First-principles data

Compound & Symmetry & Functional & Mean interatomic distance between germanium and its 9 nearest neighbouring atoms [Å] & Mean interatomic distance between silicon and its 9 nearest neighbouring atoms [Å] \\
\hline
Ge$_{3}$Ni$_{6}$Ru$_{2}$Si & Pm, #6 & r²SCAN & 2.436 & 2.394 \\